DFT results

Task: estimate the r2SCAN result for tetragonal PbHfN$_2$ in P4/nmm, no. 129.
Answer: unit cell volume (8 atoms) 128.5 Å³ and volume per atom 16.06 Å³

Task: estimate the SevenNet-0 (machine-learned potential) result for rhombohedral Sr$_4$HfO$_6$ in R-3c, no. 167.
Answer: unit cell volume (hexagonal axes, Z = 6) 1066 Å³

Task: estimate the HISS result for monoclinic In$_3$Ga$_4$PAs$_6$ in Cm, no. 8.
Answer: unit cell volume 679.9 Å³, number of atoms in the cell 28 and volume per atom 24.28 Å³

Task: estimate the PET-OMat-S+D3(BJ) (machine-learned potential) result for BiSbSeTe2 in R3m.
Answer: unit cell volume (hexagonal axes, 15 atoms) 459.1 Å³ and volume per atom 30.61 Å³